Simulation summary

Calculations on holes in orthorhombic BaSi2 in Pnma with r2SCAN + spin-orbit coupling (remark: The undoped crystal's own electrons and holes change the coefficient by 10 μV/K or more up to 10¹⁸ per cm³ at 900 K, and the second set's often at heavier doping and lower temperature too. Those values hang on the gap, and on giving electrons and holes the same relaxation time. r2SCAN usually makes a gap too narrow. HSE06 gives these bands a gap of 1.28 eV) yield a S (900 K, doping 1e+18 cm⁻³) of 431 μV/K, a S (900 K, doping 1e+19 cm⁻³) of 478 μV/K, a S (900 K, doping 1e+20 cm⁻³) of 289 μV/K and a S (900 K, doping 1e+21 cm⁻³) of 115 μV/K. With r2SCAN + spin-orbit coupling, we obtain for electrons in Mg2Rh5GaB2 in P4/mbm (remark: The undoped crystal's own electrons and holes change the coefficient by 10 μV/K or more up to 10²¹ per cm³ at 300 K, up to 10²¹ at 600 K and up to 10²¹ at 900 K, and the second set's often at heavier doping and lower temperature too. Those values, of which some even have their sign reversed, hang on the overlap, and on giving electrons and holes the same relaxation time. r2SCAN can close a real gap) a S (900 K, doping 1e+18 cm⁻³) of 25 μV/K, a S (900 K, doping 1e+19 cm⁻³) of 25 μV/K, a S (900 K, doping 1e+20 cm⁻³) of 26 μV/K and a S (900 K, doping 1e+21 cm⁻³) of 28 μV/K. With r2SCAN + spin-orbit coupling, we obtain for holes in LiLa2SbO6 in P21/c a S (900 K, doping 1e+18 cm⁻³) of 853 μV/K, a S (900 K, doping 1e+19 cm⁻³) of 655 μV/K, a S (900 K, doping 1e+20 cm⁻³) of 457 μV/K and a S (900 K, doping 1e+21 cm⁻³) of 258 μV/K. Calculations on electrons in AlSiO3 in P-31m with HSE06 + spin-orbit coupling yield a S (900 K, doping 1e+18 cm⁻³) of -878 μV/K, a S (900 K, doping 1e+19 cm⁻³) of -679 μV/K, a S (900 K, doping 1e+20 cm⁻³) of -481 μV/K and a S (900 K, doping 1e+21 cm⁻³) of -284 μV/K. Calculations on electrons as charge carriers in Ca3SnH2 in Cmcm with r2SCAN + spin-orbit coupling (remark: The undoped crystal's own electrons and holes change the coefficient by 10 μV/K or more up to 10¹⁸ per cm³ at 600 K and up to 10¹⁹ at 900 K, and the second set's often at heavier doping and lower temperature too. Those values hang on the gap, and on giving electrons and holes the same relaxation time. r2SCAN usually makes a gap too narrow. HSE06 gives these bands a gap of 0.51 eV) yield a S (900 K, doping 1e+18 cm⁻³) of -174 μV/K, a S (900 K, doping 1e+19 cm⁻³) of -222 μV/K and a S (900 K, doping 1e+20 cm⁻³) of -142 μV/K. Calculations on electrons as charge carriers in B2 calcium oxide with HSE06 + spin-orbit coupling yield a S (900 K, doping 1e+18 cm⁻³) of -669 μV/K, a S (900 K, doping 1e+19 cm⁻³) of -471 μV/K, a S (900 K, doping 1e+20 cm⁻³) of -277 μV/K and a S (900 K, doping 1e+21 cm⁻³) of -110 μV/K. Calculations on p-type conduction in orthorhombic silver aluminate with HSE06 + spin-orbit coupling yield a S (900 K, doping 1e+18 cm⁻³) of 848 μV/K, a S (900 K, doping 1e+19 cm⁻³) of 649 μV/K, a S (900 K, doping 1e+20 cm⁻³) of 451 μV/K and a S (900 K, doping 1e+21 cm⁻³) of 257 μV/K. Calculations on electrons as charge carriers in La2HfN2S2 in I4/mmm with r2SCAN + spin-orbit coupling (remark: The undoped crystal's own electrons and holes change the coefficient by 10 μV/K or more up to 10¹⁸ per cm³ at 900 K, and the second set's often at heavier doping and lower temperature too. Those values hang on the gap, and on giving electrons and holes the same relaxation time. r2SCAN usually makes a gap too narrow. HSE06 gives these bands a gap of 1.62 eV) yield a S (900 K, doping 1e+18 cm⁻³) of -607 μV/K, a S (900 K, doping 1e+19 cm⁻³) of -438 μV/K, a S (900 K, doping 1e+20 cm⁻³) of -250 μV/K and a S (900 K, doping 1e+21 cm⁻³) of -115 μV/K.